We ran r²SCAN on ZnGeTeO6 in P312, No. 149 and found that its VB1–VB2 splitting is 0.13 eV.
When CaMoN2 in P63/mmc is calculated with r²SCAN, the shear modulus of elasticity is 162 GPa, the modulus of elasticity in tension is 395 GPa, the Poisson ratio is 0.22, the density is 6.07 g/cm^3, the bulk modulus −V(∂P/∂V) is 235 GPa and the universal anisotropic index is 0.09.
When the (201) In2Au2Ba surface in Pnma, No. 62 is calculated with r²SCAN, the workfunction is 3.6 eV.
We ran r2SCAN+rVV10 on C30H24Mo4N6Ni2O14 in P-1, No. 2 and found that its valence-band hole effective mass at an angle of 4° to c is 4.3 m_e and its hole effective mass at 4 degrees from the crystallographic a direction is 11 m_e.
When LaI4 in P-1, No. 2 is calculated with r2SCAN+rVV10, the number of electrons in occupied 5d states per La atom is 1.8, the number of electrons in occupied 4f states per La atom is 0.2, the centre of gravity of the occupied La 4f states with respect to the top of the valence band is -0.94 eV, the number of electrons in occupied 5p states per I atom is 5.2 and the centre of gravity of the occupied I 5p states with respect to the top of the valence band is -1.50 eV.
When SnHgAg2Se2S2 in C2, No. 5 is calculated with HSE06, the computed minimum vertical gap between the valence and conduction bands is 0.70 eV, the density is 5.92 g/cm^3 and the energy relative to competing phases is 6 meV atom⁻¹.
We ran r²SCAN on ZrYSi in P4/nmm, No. 129 and found that its average QTAIM atomic volume of Y is 17.4 Å3, its average QTAIM atomic volume of Zr is 18.9 Å3 and its average QTAIM atomic volume of Si is 32.2 Å3.
When the (001) YGe2 surface in Cmmm, No. 65 (Y2Ge5 termination above Y2Ge3) is calculated with r²SCAN, the workfunction is 4.0 eV.